DFT results

Hf3SnO8 in P-4m2 was studied in MACE-MPA-0 (machine-learned potential), where its unit cell volume equals 136.2 Å³, its number of atoms in the cell equals 12 and its volume per atom equals 11.35 Å³.
Within r²SCAN, Ta3Ge4Si2 in C2 is found to have a cell volume V of 278.9 Å³ and a number of formula units Z of 2.
Within optB88-vdW, CaMg5As4 in P-3m1 is found to have a volume of the unit cell (10 atoms) of 226.2 Å³ and a volume per atom of 22.62 Å³.
Co2HfSi2 in I4/mmm was studied in PBEsol, where its volume of the conventional unit cell (10 atoms) equals 129.6 Å³.